Simulation summary

Within band alignment in G0W0 (on r2SCAN's bands), a (10-14)-oriented surface of dolomite-type MgCdC$_2$O$_6$ in R-3, No. 148 is found to have a surface ionisation energy by G0W0 at the most stable face of 9.04 eV and a surface electron affinity by G0W0 at the most stable face of 2.01 eV.
A (001)-oriented surface of RaBaO$_4$ in P4/nmm, No. 129 was studied in band alignment in G0W0 (on r2SCAN's bands), where its surface ionisation energy by G0W0 at the most stable face equals 5.91 eV and its surface electron affinity by G0W0 equals 1.06 eV.